DFT results

When interstitial Al diffusion in ordered zinc-blende InGaAs2 (q = +3) is calculated with HSE06 hybrid DFT, the migration barrier (within the (0 0 1) plane) is 1.22 eV.
When CsSrHgF6 [Imma] is calculated with r2SCAN meta-GGA, the energy above hull is 39 meV/atom, the cohesive energy is 3.57 eV/atom, the density is 5.05 g/cm³ and the formation energy with spin-orbit coupling is -2.665 eV/atom.
We ran r2SCAN meta-GGA on Y3AuC [Pnma] and found that its magnetisation is 0.094 T and its spin polarisation at Fermi level is 28 %.
We ran r2SCAN meta-GGA on NbVCo2 [P4/mmm] and found that its magnetisation is 0.84 T and its spin polarisation at Fermi level is 45 %.
When Ba7Bi(BO3)6 [R-3] is calculated with r2SCAN meta-GGA, the elastic constant (C15) is 4.4 GPa.
When a Se vacancy defect (Vac_Se) in Al4C2SeS [I-4] is calculated with r²SCAN with HSE06 band edges (remark: further charges may be stable), the unpaired electrons (charge +2) is 0.00, the unpaired electrons (charge +1) is 1 and the unpaired electrons (charge 0) is 0.00.
We ran r2SCAN meta-GGA on Mg2Cu in contact with In2AsP(001) and found that its interface energy is 0.04 J/m².
When Li4ScCr3Si4O16 [P2] is calculated with r²SCAN+U, the shear modulus is 110 GPa and the Young's modulus is 274 GPa.
We ran r²SCAN+U on CsCr2TiO8 [C2/m] and found that its mean Bader charge (Cs) is 0.93 e, its mean Bader charge (Cr) is 2.18 e, its mean Bader charge (Ti) is 2.40 e and its mean Bader charge (O) is -0.96 e.
When RbNa2CeBr6 [R3] is calculated with r²SCAN+U, the electron density of states mass is 38 m_e, the effective density of conduction states at 300 K is 5.9e+21 per cm³, the distance to the next conduction band of its spin is 0.00 eV, the distance to the conduction bottom of the other spin is 0.86 eV, the hole density of states mass is 23 m_e and the effective density of valence states at 300 K is 2.7e+21 per cm³.
When CoRu3 [P-6m2] is calculated with r²SCAN+DMFT at 600 K with a fixed double counting, paramagnetic, with an assumed rate for phonons (remark: with mostly assumed scattering), the resistivity at 600 K by DMFT is 18 μΩ cm.
When HfGeO4 [I41/amd] is calculated with r2SCAN meta-GGA, the vibrational free energy (50 K) is 74 meV/atom, the vibrational free energy (100 K) is 73 meV/atom, the vibrational free energy (200 K) is 65 meV/atom, the vibrational free energy (298 K) is 50 meV/atom, the vibrational free energy (600 K) is -32 meV/atom and the vibrational free energy (1000 K) is -194 meV/atom.
We ran r²SCAN+rVV10 on NaGdCl4 [P-1] and found that its energy above hull is 8 meV/atom, its cohesive energy is 4.28 eV/atom and its density is 3.59 g/cm³.
When Ca4Sn5Ge2 [P2/m] is calculated with r2SCAN meta-GGA, the width of hyperbolic range is 0.00 eV and the mean interband ε2 from 800 to 2500 nm is 43.
We ran optB88-vdW on LaScCS [R3m] (on the lattice of YScCS) (remark: doubtful: the gap is so narrow that the bands may be crossed or inverted) and found that its calculated band gap is 0.04 eV.
When a neutral Mn vacancy defect (Vac_Mn) in Cu3Au-type MnPt3 (manganese chemical potential at its upper limit) is calculated with r2SCAN meta-GGA, the unrelaxed formation energy is 2.92 eV and the change of net moment is -5.2 μB.
We ran r2SCAN meta-GGA on Y3Fe6Al2 [Im-3m] and found that its states at the Fermi level per eV per atom of its element (Y 4d) is 0.42, its states at the Fermi level per eV per atom of its element (Fe 3d) is 0.77 and its states at the Fermi level per eV per atom of its element (Al 3p) is 0.24.
We ran HSE12s+SOC on ScTi2NbC4 [Imma] and found that its density of states within about 0.4 eV of the Fermi level is 0.120 states/eV per atom.
When BaAu2Bi4 [Cmmm] is calculated with r²SCAN+rVV10, the states at Fermi level with spin-orbit coupling is 0.37 per eV per atom.
When (NH4)2PO2NH2S [P-1] is calculated with r²SCAN+rVV10, the electron effective mass is 0.47 m_e.
We ran r²SCAN50 on PtZr3S6Se2 [R-3m] and found that its calculated band gap is 3.25 eV.
When Th2MoO4(AsO4)2 [C2/c] is calculated with r2SCAN meta-GGA, the density is 5.08 g/cm³, the energy above competing phases is 14 meV/atom and the cohesive energy is 5.90 eV/atom.
We ran r2SCAN meta-GGA on Sn2TaNbS4 [P-6m2] and found that its bulk modulus is 78 GPa.
We ran r2SCAN meta-GGA on YbPd2Si2 [I4/mmm] and found that its electrons per atom (filled shells, Yb 5d) is 1.9, its band centre from the Fermi level (filled shells, Yb 5d) is -3.85 eV, its electrons per atom (filled shells, Yb 4f) is 13.7, its band centre from the Fermi level (filled shells, Yb 4f) is -0.55 eV, its electrons per atom (filled shells, Pd 4d) is 9.2 and its band centre from the Fermi level (filled shells, Pd 4d) is -3.96 eV.
When Sn3Se2S2 [C2/m] is calculated with r²SCAN+SOC (remark: The undoped crystal's own electrons and holes change the coefficient by 10 μV/K or more up to 10¹⁸ per cm³ at 600 K and up to 10¹⁹ at 900 K, and the second set's often at heavier doping and lower temperature too. Those values, of which some even have their sign reversed, hang on the gap, and on giving electrons and holes the same relaxation time. r2SCAN usually makes a gap too narrow. HSE06 gives these bands a gap of 0.94 eV), the undoped Seebeck coefficient (third, 300 K) is 645 μV/K, the undoped Seebeck coefficient (third, 600 K) is 312 μV/K and the undoped Seebeck coefficient (third, 900 K) is 159 μV/K.
When Mg15GaTe16 [C2/m] is calculated with r2SCAN meta-GGA, the formation energy is -0.98 eV/atom.
When BeCdSn2P4 [I-4] is calculated with r2SCAN meta-GGA, the band gap at 300 K in r2SCAN is 1.02 eV.
When a neutral Rb vacancy defect (Vac_Rb) in Rb3BAs2 [C2/c] (4e (0, 0.15, 0.25), Rb-rich environment) is calculated with r²SCAN+rVV10, the unrelaxed formation energy is 2.52 eV.
When Ga4AlAs3N2 [C2] (at a pressure of 8 GPa) is calculated with HISS, the lowest optical phonon at the zone centre (negative if imaginary) is 116.9 cm⁻¹.
We ran r²SCAN+rVV10 on USb [R-3m] and found that its shear modulus is 34.3 GPa, its Young's modulus is 87.1 GPa, its Poisson ratio is 0.27, its density is 9.64 g/cm³, its hydrostatic bulk modulus is 61.1 GPa and its universal anisotropy index is 3.1. Measurements on USb (Fm-3m) find a bulk modulus of 73 GPa. Measurements on USb (NaCl type, Fm-3m) find a density of 9.98 g/cm³.
We ran HSE06 hybrid DFT on InAl2NSb2 [Cm] and found that its density of states within about 0.2 eV of the Fermi level is 0.197 states/eV per atom.
When BC:H glass (15 at.% B, 61 at.% C and 24 at.% H, density 2.814 g/cm³) is calculated with r²SCAN+rVV10 (remark: a learned potential made the glass; the glass is under strong stress; this method failed its lab check; its conductivities tend to be low), the Allen-Feldman thermal conductivity (600 K) is 2.99 W/(m K).